Within rev-vdW-DF2, tetragonal MnFePtNi [P4mm] (remark: another spin order may be lower) is found to have a total spin moment of 7.26 μB per formula unit.
Within PBEsol+SOC, trigonal BaIrGeO₆ [P312] (remark: not the ground state) is found to have a total spin moment of 1.40 μB per formula unit.
Within DFT-LDA, tetragonal Y₄MnFeZn₂C₂ [I4/mmm] is found to have a total spin moment of 0.00 μB per formula unit.
orthorhombic KNa₄MnO₄ [Pmn2₁] was studied in PBE+U (remark: another spin order may be lower), where its total spin moment equals 4.0 μB per formula unit.